Lu2Pt5Si2 in P4/mmm by PBEsol+SOC → computed band gap 0.00 eV
RbZn4SbO7 in P63mc by HSE → computed band gap 2.84 eV
Rh3Pd3Zn3InGa2 in Cmm2 by GGA-PBEsol → computed band gap 0.00 eV
KNaGa2Si2 in P4mm by LAK → computed band gap 0.00 eV
Mg7In8CrF40 in P-1 by HSE → computed band gap 1.96 eV
Ga5As2Sb3 in Imm2 by r²SCAN → computed band gap 0.25 eV
YGaTeO6 in P-31c by GW (G0W0@r²SCAN) → computed band gap 6.09 eV
indium tantalate in C2/m by GW (G0W0@r²SCAN) → computed band gap 5.56 eV